Calculated properties

mTASK gives hexagonal BaCdOS (space group P6_3mc) (remark: doubtful) a harmonic mean of the directional hole effective masses of 3.499 m₀.
HSE06+D3(BJ) gives rhombohedral In4Se3S (space group R3m) (+0.5% uniaxial strain along [11-20]) a V/N of 27.5 A^3/atom.
r2SCAN with HSE06 band edges predicts that Mg on Al's site in Ca2Al2Hf2O9 (space group Pbcn) has a full width at half maximum of the emission band at 300 K for electron capture at charge 0 of 0.76 eV.
r2SCAN gives rhombohedral Mg2MnAl3S8 (space group R-3m) (at 600 K) a median phonon mean free path for heat conduction of 20 nm, a median group speed of heat-conducting phonon modes of 3.8 km/s and a median relaxation time of heat-carrying phonons of 4.5 ps.
r2SCAN+rVV10 gives RbAgSnTe3 (space group P21/m) a Sn 5p orbital occupancy per atom of 2.2, a Te 5s orbital occupancy per atom of 1.8, an E_F-referenced center of mass of the occupied Te 5s partial DOS of -10.96 eV, a Te 5p orbital occupancy per atom of 4.6 and an E_F-referenced center of mass of the occupied Te 5p partial DOS of -2.23 eV.
r2SCAN gives a neutral vacant titanium site in cubic Ti2MoPd (space group Fm-3m) (32-atom cell) a mean outward NN displacement Δr around the defect of -0.020 Å and a largest displacement of a host atom of 0.034 Å.
MACE-MPA-0 (machine-learned potential) predicts that orthorhombic TaMoRuCo4Rh (space group Amm2) (-3% uniaxial strain along [100]) has a V/N of 12.7 A^3/atom.
r2SCAN predicts that brownmillerite-type C2A (at 600 K) has a κ_lat of 3.3 W/(m·K), a κ_lat without phonon-isotope scattering of 3.3 W/(m·K), a κ_L at 100 nm grain size of 2.9 W/(m·K), a phonon thermal diffusivity of 0.98 mm²/s, a C_V of 3.35 MJ/(m³ K) and an anharmonic phonon line width in % of frequency (heat-capacity-weighted average) of 7.3.
r2SCAN+rVV10 predicts that K4Au2BiSb (space group Amm2) has a rigidity modulus of 8.8 GPa, an E of 22.9 GPa, a Poisson's ratio (μ) of 0.31, a crystallographic density D_x of 5.45 g/cm³, a B of 18.8 GPa and a universal elastic anisotropy (A_U) of 2.4.
r2SCAN+U gives quadruple perovskite PrCu3Mn4O12 (space group Im-3) (remark: 4f moments left out) a slope of ln(magnetic moment) vs. ln(volume) of 0.78 and a B of 213 GPa.
r2SCAN gives rhombohedral RbK2SbF6 (space group R3) an energy above hull (E_hull) of 48 meV/atom, a cohesive energy of 3.83 eV atom⁻¹, a crystallographic density D_x of 3.44 g/cm³ and a formation energy with SOC of -2.796 eV atom⁻¹.
r2SCAN predicts that rhombohedral CaLa3Ni14 (space group R3m) has an on-site magnetic moment m_Ca of -0.04 Bohr magnetons.
r2SCAN gives trigonal K2Cd2Si2O7 (space group P-31m) a ΔH_f of -2.30 eV atom⁻¹.
r2SCAN+U predicts that tetragonal Ba3NiO5 (space group I4/mcm) has a crystallographic density D_x of 5.98 g/cm³.
r2SCAN gives Sr2PtAu3In4 (space group P-4m2) an energy width ΔE of the hyperbolic window of 0.00 eV and an absorptive part ε_2 of the interband dielectric function averaged from 800 to 2500 nm of 41.
r2SCAN gives orthorhombic ScPd5Pt6 (space group Immm) a mean atoms-in-molecules (AIM) basin volume for Sc of 9.0 Å^3, a mean atoms-in-molecules (AIM) basin volume for Pd of 14.4 Å^3 and a mean atoms-in-molecules (AIM) basin volume for Pt of 17.1 Å^3.